monoclinic Si<sub>2</sub>GeSn in Cm by GFN1-xTB (tight binding) => cell volume V 593.0 Å³, number of formula units Z 6
tetragonal CaLaPd<sub>2</sub> in P4/mmm by r2SCAN meta-GGA => unit cell volume 93.04 Å³, number of formula units Z 1, volume per atom 23.26 Å³